RbNaHfF6 (space group P-31c) was studied in r2SCAN, where its electric field gradient Vzz at Rb equals -1.33 ×10²¹ V/m², its EFG asymmetry (Rb) equals 0.00, its magnitude of the Rb quadrupole coupling constant equals 4.28 MHz, its highest Rb NQR frequency equals 2.14 MHz, its electric field gradient Vzz at Na equals 0.42 ×10²¹ V/m² and its EFG asymmetry (Na) equals 0.00.

Within r2SCAN, Pd5HgP (space group P4/mmm) is found to have an electric field gradient Vzz at P of -0.01 ×10²¹ V/m².

TiMnAs (space group P-62m) was studied in r2SCAN, where its electric field gradient Vzz at Ti equals -2.29 ×10²¹ V/m², its EFG asymmetry (Ti) equals 0.32, its magnitude of the Ti quadrupole coupling constant equals 13.7 MHz, its highest Ti NQR frequency equals 2.90 MHz, its electric field gradient Vzz at Mn equals -0.70 ×10²¹ V/m² and its EFG asymmetry (Mn) equals 0.11.

BaVN3 (space group Cmcm) was studied in r2SCAN, where its electric field gradient Vzz at Ba equals 3.57 ×10²¹ V/m², its EFG asymmetry (Ba) equals 0.52, its magnitude of the Ba quadrupole coupling constant equals 20.4 MHz, its highest Ba NQR frequency equals 10.6 MHz, its electric field gradient Vzz at V equals 2.68 ×10²¹ V/m² and its EFG asymmetry (V) equals 0.85.